{"formula": "Ag₅La₄Mg", "sg": "P4/mmm", "xc": "r²SCAN", "unit cell volume (Z = 1) [Å³]": 258.9}
{"formula": "Cr₂F₆Li", "sg": "Cccm", "xc": "r2SCAN+U", "volume of the conventional unit cell (36 atoms) [Å³]": 464.8, "volume per atom [Å³]": 12.91}
{"formula": "Ca₇Ge₂S₆", "sg": "R-3m", "xc": "r²SCAN", "unit-cell volume (hexagonal axes, 45 atoms) [Å³]": 1049, "volume per atom [Å³]": 23.31}
{"formula": "ε-NTa", "sg": "P-62m", "xc": "PET-OMAD-S (machine-learned potential)", "cell volume [Å³]": 67.48, "number of atoms in the cell": 6, "volume per atom [Å³]": 11.25}
{"formula": "RuPt15B16", "sg": "Cm", "xc": "r²SCAN", "cell volume V [Å³]": 740.5, "number of formula units Z": 2, "volume per atom [Å³]": 11.57}
{"formula": "Rb3Pa2H2O5", "sg": "I4/mmm", "xc": "r²SCAN", "volume of the conventional unit cell (Z = 2) [Å³]": 462.5}
{"formula": "MnNiCu2", "sg": "I-4m2", "xc": "r²SCAN", "unit cell volume (8 atoms) [Å³]": 94.32}
{"formula": "CaSe", "sg": "Pm-3m", "xc": "MS-B86bl", "unit cell volume [Å³]": 49.78, "number of atoms in the cell": 2}
{"formula": "LiNbO₃", "sg": "Cmcm", "xc": "MACE-MPA-0 (machine-learned potential)", "volume of the conventional unit cell (Z = 4) [Å³]": 291.8}
{"formula": "Ag₂BaGe₂", "sg": "I4/mmm", "xc": "BEEF-vdW", "unit-cell volume [Å³]": 242.2, "number of formula units Z": 2}
{"formula": "CdI2-type GeI₂", "sg": "P-3m1", "xc": "PBE0", "cell volume V [Å³]": 119.9, "number of atoms in the cell": 3, "volume per atom [Å³]": 39.95}
{"formula": "Fe2WCSn", "sg": "P4/mmm", "xc": "HSE06", "unit cell volume (5 atoms) [Å³]": 67.70}